First-principles data

compound  functional  ΔE_v (SrAs relative to CaSe) [eV]  ΔE_c (SrAs relative to CaSe) [eV]
P-62m SrAs(10-10) on Fm-3m CaSe(100)  r2SCAN+rVV10 with HSE06 band edges  1.34  -0.93